Simulation summary

Q: What does r2SCAN+rVV10 give for Pnma IrGe(001) on P63mc ZnO(11-20)?
A: The smallest cross-interface atomic separation is 1.85 Å and the interface dipole potential step ΔV is -0.13 eV.

Q: What does r2SCAN+U give for Cr$_{7}$Ba$_{8}$SbF$_{40}$ (P1, triclinic)?
A: The crystallographic density D$_{x}$ is 4.86 g/cm3 and the energy relative to competing phases is 16 meV per atom.

Task: estimate the r2SCAN+rVV10 result for the Cu$_{2}$Cl(OH)$_{3}$ homobilayer.
Answer: work of adhesion (W$_{ad}$) 0.694 J/m^2, shear stiffness K$_{s}$ 39.9 GPa/nm and gap between the layers' outermost nuclei 1.491 Å

Task: estimate the r2SCAN+rVV10 result for Ho2Te5 (Cmcm).
Answer: modulus of elasticity in shear 26.7 GPa, Young's modulus of elasticity 68.4 GPa, Poisson ratio 0.28, crystallographic density D$_{x}$ 7.90 g/cm3, bulk modulus B 49.3 GPa and universal anisotropy index A^U 1.3